Calculated properties

[DFT-r2SCAN] monoclinic zirconia, F_O–H_i center: E_b for F_O^{1+} + H_i^{1+} → (F_O–H_i)^{2+} (isolated defects minus complex) = -0.11 eV, E_b for F_O^{1+} + H_i^{1-} → (F_O–H_i)^{0} (isolated defects minus complex) = 0.38 eV
[DFT-r2SCAN] Sn9YCa2 in P4/mmm, no. 123: imaginary part of the interband dielectric function at 0.5 eV = 128, imaginary part of the interband dielectric function at 0.75 eV = 110, imaginary part of the interband dielectric function at 1 eV = 80, imaginary part of the interband dielectric function at 1.25 eV = 51, imaginary part of the interband dielectric function at 1.5 eV = 40, imaginary part of the interband dielectric function at 2 eV = 21
[DFT-r2SCAN] Pt4MgCa2Si3 in P-4m2, no. 115: plasma energy = 4.41 eV, Fermi-surface rms average of v_F = 5.22 ×10⁵ m/s, electrical resistivity times electron MFP = 13.9 ×10⁻¹⁶ Ω m², lowest free-carrier plasma energy = 3.22 eV, maximum plasma frequency = 4.90 eV, resistivity × MFP along the best axis = 11.0 ×10⁻¹⁶ Ω m²
[r²SCAN+rVV10] melt-quenched amorphous Si24B13C57H6 (mass density 2.002 g cm⁻³) (remark: a learned potential made the glass): elastic modulus (E) = 145 GPa, average bond distance = 1.749 Å, energy of formation ΔE_f = 0.408 eV atom⁻¹, pressure (p) = -3.0 GPa
[DFT-r2SCAN] HfPdKF7 in Pnna, no. 52: modulus of rigidity = 24.8 GPa, elastic modulus (E) = 62.7 GPa, lateral contraction ratio ν = 0.26, crystal density = 5.29 g/cm³, modulus of hydrostatic compression = 41.9 GPa, universal elastic anisotropy index = 2.3
[r²SCAN+rVV10] melt-quenched amorphous As23S77 (remark: a learned potential made the glass): electronic contribution to the dielectric constant = 5.39, static dielectric constant = 6.69
[DFT-HSE06] CsCdBr3 in P63/mmc, Cd vacancy: E(0/2-) - E_VBM = 1.24 eV, E_CBM - E(0/2-) = 2.88 eV
[DFT-r2SCAN] Al2CeLaO6 in I-42m, no. 121 (remark: the magnetic order is undecided): net magnetic moment μ = 0.10 μB per atom
[HSE06+BSE] rock-salt SrO in Fm-3m: lowest direct exciton binding energy = 0.432 eV, E_opt (first bright exciton) = 4.446 eV, n_BSE(589 nm) = 2.070 [lab value: refractive index 1.87 (rock-salt, at 589 nm)]
[MACE-MPA-0 (machine-learned potential)] La4Ba3O9 in R3, no. 146: E_form = -3.20 eV atom⁻¹
[DFT-r2SCAN] AlGa4Pt3La2 in P-4m2, no. 115: E_form = -0.99 eV atom⁻¹
[r²SCAN + SOC] WHoO4Cl in C2/m, no. 12, hole carriers: maximum S²σ/τ at 300 K = 26 ×10¹⁰ W/(m K² s), maximum S²σ/τ at 600 K = 35 ×10¹⁰ W/(m K² s), maximum S²σ/τ at 900 K = 39 ×10¹⁰ W/(m K² s)
[r²SCAN+U] BaCo(PO4)2 in R-3, at 300 K: third- to second-order force ratio F_3/F_2 in percent at classical thermal displacements = 15, four-phonon share of heat-carrying phonon scattering in per cent = 6, percentage of κ_lat carried by phonon coherences = 5
[DFT-HSE06] NaKS in Pnma, no. 62, Sr_K (remark: further charges may be stable): E(1+/0) - E_VBM = 3.54 eV, E_CBM - E(1+/0) = 0.07 eV
[DFT-r2SCAN] CaAlSiO5H in P212121, no. 19, for T = 600 K: a-axis κ_ph within one 100 nm crystallite = 3.6 W m⁻¹ K⁻¹, lattice contribution to the thermal conductivity along b within one grain of size 100 nm = 3.1 W m⁻¹ K⁻¹, κ_L along c in a single 100 nm grain = 4.2 W m⁻¹ K⁻¹
[r²SCAN + SOC] RbAuSe2O8 in C2/m, no. 12 (remark: The holes are so heavy that they may hop rather than move in bands, which the calculation assumes): intrinsic carrier concentration n_i at T = 900 K = 7.7e+15 cm⁻³
[DFT-r2SCAN] LiGe3SbTe5 in Cm, temperature: 300: lattice thermal conductivity along the most conductive direction at 300 K (BTE, r2SCAN) = 1.01 W m⁻¹ K⁻¹, directionally averaged lattice thermal conductivity κ_l at 300 K for a monoisotopic composition (Peierls–Boltzmann equation, r2SCAN) = 0.74 W m⁻¹ K⁻¹, four-phonon scattering rate of heat-carrying phonons normalized to their total rate at 300 K (Boltzmann equation, r2SCAN functional) = 16.5 %, cutoff MFP giving half of the total lattice thermal conductivity at 300 K by the BTE with the r2SCAN meta-GGA = 7.9 nm, lattice thermal conductivity κ_a at 300 K from r2SCAN BTE calculations = 0.43 W m⁻¹ K⁻¹, b-axis lattice thermal conductivity at 300 K from the Boltzmann transport equation with r2SCAN = 1.01 W m⁻¹ K⁻¹
[r²SCAN+rVV10] Au2KCs3H6 in P-3m1, no. 164: energy above the hull (EAH) = 51 meV atom⁻¹, crystal binding energy relative to isolated atoms = 2.34 eV atom⁻¹, crystal density = 4.92 g/cm³, DFT+SOC formation energy = -0.266 eV atom⁻¹
[DFT-PBEsol] Ga2GeTe in I-42d (remark: doubtful: the gap is so narrow that the bands may be inverted): directionally averaged hole effective mass (harmonic mean) = 0.045 m0
[DFT-r2SCAN] Al2Ga3Hf3 in Cmcm, no. 63: imaginary part of the interband dielectric function at 0.5 eV = 63, imaginary part of the interband dielectric function at 0.75 eV = 41, imaginary part of the interband dielectric function at 1 eV = 37, imaginary part of the interband dielectric function at 1.25 eV = 32, imaginary part of the interband dielectric function at 1.5 eV = 27, imaginary part of the interband dielectric function at 2 eV = 23
[DFT-r2SCAN] trigonal lithium potassium sulfate: longitudinal e_max = 0.21 C m⁻², hydrostatic d coefficient magnitude = 0.9 pC/N, largest squared thickness coupling factor = 1.1 %, largest thickness-shear coupling k² = 2.6 %, highest transverse thin-film piezoelectric coefficient e_31,f = 0.18 C m⁻², energy-harvesting figure of merit FOM_max = 0.71 GPa
[PET-OMAD-S (machine-learned potential)] SnSi5C6 in R3, no. 146, -3% [0001] uniaxial strain: mean atomic volume = 10.9 Å³/atom
[DFT-r2SCAN] AgCu7 in Fm-3m, no. 225: small-sphere absorption in water over the 400–700 nm range = 29 μm²/μm³, small-sphere absorption in water over the 700–1350 nm range = 0.97 μm²/μm³
[HSE06 + SOC] YBiO3 in Pnma, holes: maximum S²σ/τ at 300 K = 5.2 ×10¹⁰ W/(m K² s), maximum S²σ/τ at 600 K = 14 ×10¹⁰ W/(m K² s), maximum S²σ/τ at 900 K = 24 ×10¹⁰ W/(m K² s)
[PET-OMat-S (machine-learned potential)] Ti5Co6Ta in Cmmm, no. 65: lowest Γ-point phonon frequency excluding acoustic modes (imaginary reported as negative) = 103.5 1/cm
[r²SCAN+rVV10] InAgTeS in I212121, no. 24: hole effective mass along a = 0.90 m0, b-axis hole effective mass = 1.0 m0, hole effective mass along [001] = 1.1 m0
[r²SCAN+rVV10] Ag2IF·H2O in P21, no. 4: elastic tensor component C46 = -2.2 GPa
[r²SCAN+rVV10 and r²SCAN] sulvanite Cu3NbTe4 in P-43m: wavenumber of the most intense infrared band = 264 1/cm, integrated intensity of the strongest infrared absorption band = 91.6 km/mol, total IR intensity = 126 km/mol, max. polar LO freq. = 266 1/cm
[r²SCAN+U] UPbK2Cl8 in P2/m, no. 10: mean atomic volume = 34.5 Å³/atom
[PET-OMat-S (machine-learned potential)] In4PAsSb2 in Pmm2, no. 25, at 1.5 GPa: lowest Γ-point phonon frequency excluding acoustic modes (imaginary reported as negative) = 31.84 1/cm
[PET-OMAD-S (machine-learned potential)] Al3Ga3P4N2 in P3m1, no. 156 (remark: without LO-TO splitting): maximum zone-center phonon frequency (no LO-TO splitting) = 595 1/cm
[MACE-MPA-0 (machine-learned potential)] Ag2PdO in Cmcm, no. 63 (remark: without LO-TO splitting): maximum zone-center phonon frequency (no LO-TO splitting) = 407 1/cm